Simulation summary

MoMnCu6 [P-6m2]
functional: GGA-PBEsol
remark: not the ground state
unit cell volume (8 atoms): 98.16 Å³

CaTiPt2In intermetallic [#119]
functional: r²SCAN
unit cell volume (Z = 2): 207.5 Å³